Calculated properties

Yb-211 (CuYb2BaO5) by B3LYP => Yb spin moment 0.98 μ_B, Cu spin moment 0.67 μ_B